Calculated properties

When Mn₂GeVTe₂ [Cmcm, #63] is calculated with r2SCAN+rVV10, the conventional cell volume (Z = 4) is 504.2 Å³ and the volume per atom is 21.01 Å³.